Simulation summary

When TiSi (Cmmm) is calculated with PET-OMAD-S (machine-learned potential), the cell volume V (Z = 2) is 56.36 Å³ and the volume per atom is 14.09 Å³.
When CaCuAl4Ge2 (R-3m) is calculated with PET-OMat-S (machine-learned potential), the cell volume V (hexagonal axes) is 470.9 Å³ and the number of atoms in the cell is 24.